{"compound": "InTeBr", "space_group": "P21/c", "method": "r2SCAN+rVV10", "vibrational entropy (50 K) [J/(mol K)]": 33.9, "vibrational entropy (100 K) [J/(mol K)]": 69.3, "vibrational entropy (200 K) [J/(mol K)]": 115.2, "vibrational entropy (298 K) [J/(mol K)]": 143.7, "vibrational entropy (600 K) [J/(mol K)]": 195.3, "vibrational entropy (1000 K) [J/(mol K)]": 233.4}